{"compound": "fcc Re", "method": "PBE", "calculated bandgap [eV]": 0.0, "expt.": "Re (P63/mmc): band gap = 0 eV (a metal, no gap)"}